At the r2SCAN level, Cr<sub>2</sub>Ga (#139) shows a cell volume V of 73.52 Å³ and a number of formula units Z of 2.

At the r²SCAN+rVV10 level, BiTe<sub>2</sub> (#12) shows a unit-cell volume of 421.4 Å³, a number of formula units Z of 4 and a volume per atom of 35.12 Å³.

According to PET-OMAD-S (machine-learned potential), MgWS<sub>4</sub> (#13) has a unit-cell volume (12 atoms) of 240.5 Å³.

According to r²SCAN+rVV10, Eu<sub>2</sub>PO<sub>3</sub>N (#12) has a volume of the unit cell (Z = 4) of 370.7 Å³.

According to PBEsol, ordered MgS<sub>0.6</sub>Te<sub>0.4</sub> (#71) has a conventional cell volume (20 atoms) of 413.7 Å³.

At the r2SCAN level, CuAl<sub>3</sub>Se (#164) shows a volume of the unit cell of 192.5 Å³ and a number of formula units Z of 2.

At the PBEsol level, Ca<sub>3</sub>Al<sub>2</sub>Se<sub>6</sub> (#146) shows a volume of the unit cell (hexagonal axes) of 912.9 Å³ and a number of atoms in the cell of 33.

At the r²SCAN+rVV10 level, CuAuSe (#21) shows a conventional cell volume (12 atoms) of 248.9 Å³.